Calculated properties

CoThI6 (space group P-31c) by r²SCAN+U+rVV10 => cell volume 644.6 Å³, number of formula units Z 2
B2 LuZn by r2SCAN => cell volume V (2 atoms) 41.42 Å³
Mo₅W (space group #123) by EAM (force field) => volume of the unit cell 94.29 Å³, number of formula units Z 1, volume per atom 15.71 Å³
Ga₄PdRh₂ (space group #123) by BEEF-vdW => unit-cell volume (Z = 1) 112.7 Å³
V2Be3B (space group P63/mmc) by r2SCAN => conventional cell volume (Z = 2) 106.7 Å³
AgNi₄Sn (space group #216) by PET-OMat-S (machine-learned potential) => unit-cell volume 324.0 Å³, number of atoms in the cell 24
Br₂Cl₂OTe (space group #1) by optB86b-vdW => conventional cell volume (Z = 1) 169.9 Å³
Ag₃Al₅S₉ (space group #5) by r²SCAN+rVV10 => volume of the unit cell (34 atoms) 717.4 Å³
Br₄RbTl (space group #14) by PET-OMat-S (machine-learned potential) => volume of the unit cell (Z = 2) 475.4 Å³
Al₃As₃GaP (space group #6) by PBE => unit cell volume 372.0 Å³, number of formula units Z 2, volume per atom 23.25 Å³
Co₂Fe₃NiSi₂ (space group #160) by r2SCAN => cell volume (hexagonal axes) 265.7 Å³, number of formula units Z 3
CuGeHf₂ (space group #123) by PBEsol => volume of the conventional unit cell (Z = 1) 67.56 Å³
RbBrF2 (space group R-3m) by PBEsol => unit-cell volume (hexagonal axes, 12 atoms) 323.4 Å³
Al₃Y₂ (space group #64) by r2SCAN => cell volume 455.0 Å³, number of atoms in the cell 20
ScTiNO2 (space group Imma) by MACE-MPA-0 (machine-learned potential) => cell volume V 218.1 Å³, number of formula units Z 4
NpHIBr (space group R3m) by r²SCAN+rVV10 => unit cell volume (hexagonal axes, 12 atoms) 312.2 Å³, volume per atom 26.02 Å³
LiO₆TaTe (space group #146) by r2SCAN => conventional cell volume (hexagonal axes, 27 atoms) 305.4 Å³
Sb₃TeY₄ (space group #65) by PBEsol => unit cell volume 456.6 Å³, number of atoms in the cell 16
AgScTe2 (space group P-4m2) by LDA => conventional cell volume 126.8 Å³, number of formula units Z 1
beta-dimolybdenum nitride by r2SCAN => volume of the conventional unit cell (Z = 4) 143.5 Å³
CaAuIn (space group Pnma) by r2SCAN => conventional cell volume 286.8 Å³, number of formula units Z 4
Ti2RuPd2 (space group I4/mmm) by r2SCAN => cell volume (10 atoms) 149.2 Å³
rhodium sesquioxide (space group #167) by r2SCAN => cell volume (hexagonal axes) 317.4 Å³, number of formula units Z 6, volume per atom 10.58 Å³
Ti4FeCo3 (space group P4/mmm) by PBEsol => unit cell volume (8 atoms) 100.5 Å³
RuPdSi2 (space group Pmn21) by r2SCAN => cell volume (Z = 2) 111.8 Å³
AlCaZn₃ (space group #107) by PBEsol => unit cell volume (10 atoms) 186.6 Å³
As₂B₄PSb (space group #25) by PET-OMAD-S (machine-learned potential) => unit-cell volume 112.0 Å³, number of atoms in the cell 8
Zr7VFeNi7As8 (space group Pm) by r2SCAN => conventional cell volume 363.6 Å³, number of formula units Z 1, volume per atom 15.15 Å³
CGe₇ (space group #38) by PBE => volume of the conventional unit cell (Z = 2) 336.0 Å³
La4As2SeS (space group Imma) by r²SCAN+rVV10 => unit cell volume 897.9 Å³, number of atoms in the cell 32
As₂Ga₇N₅ (space group #160) by PBEsol => conventional cell volume (hexagonal axes, Z = 3) 599.3 Å³
FeB (space group Cmcm) by PBE => cell volume 64.16 Å³, number of formula units Z 4